r2SCAN+U predicts that WCr₂BiO₈ (Cmmm) has a volume of the unit cell (Z = 2) of 274.3 Å³.
r2SCAN+U gives NiCoCm2O6 (R-3) a volume of the unit cell (hexagonal axes, 30 atoms) of 332.1 Å³.
r²SCAN gives KLa(CO3)2 (C2/c) a volume of the unit cell of 575.2 Å³ and a number of atoms in the cell of 40.
r²SCAN predicts that cubic GeTe (Fm-3m) has a volume of the unit cell of 213.2 Å³, a number of atoms in the cell of 8 and a volume per atom of 26.64 Å³.
HSE predicts that Be₅CdSe₆ (Cm) has a volume of the unit cell of 449.5 Å³ and a number of atoms in the cell of 24.
r²SCAN predicts that V2Se3 (R-3c) (remark: not the ground state; doubtful) has a volume of the unit cell (hexagonal axes, 30 atoms) of 554.8 Å³ and a volume per atom of 18.49 Å³.
GGA-PBEsol predicts that SnTiGe₄O₁₂ (C2) has a volume of the unit cell (36 atoms) of 476.8 Å³.
r²SCAN gives CoTiZr (P4/nmm) a volume of the unit cell of 100.9 Å³, a number of formula units Z of 2 and a volume per atom of 16.82 Å³.